Computed values

RbTe6 (C2/c) was studied in r2SCAN+rVV10, where its unit cell volume (Z = 4) equals 1002 Å³.